Computed values

CaZn<sub>2</sub>N<sub>2</sub> (space group #164) was studied in hybrid DFT (HSE06), where its cell volume V equals 61.65 Å³ and its number of atoms in the cell equals 5.
Within DFT (LDA), Tl2Al2SO3 (space group R-3m) is found to have a cell volume V (hexagonal axes) of 453.5 Å³ and a number of formula units Z of 3.
FeZn6 (space group Fm-3m) was studied in DFT (r2SCAN), where its cell volume V (28 atoms) equals 406.0 Å³ and its volume per atom equals 14.50 Å³.
Within DFT (r2SCAN), LaMgCu (space group #12) is found to have a cell volume V (12 atoms) of 295.3 Å³.
rock salt gallium nitride was studied in PET-OMat-S (machine-learned potential), where its cell volume V (8 atoms) equals 78.14 Å³.
Within PET-OMAD-S (machine-learned potential), 2H-silver is found to have a cell volume V of 33.28 Å³ and a number of atoms in the cell of 2.
RbSrLaI<sub>6</sub> (space group #149) was studied in r2SCAN+rVV10, where its cell volume V equals 473.3 Å³ and its number of formula units Z equals 1.
Within hybrid DFT (HSE06), Ca<sub>4</sub>N<sub>2</sub>Se (space group #63) is found to have a cell volume V of 555.6 Å³ and a number of atoms in the cell of 28.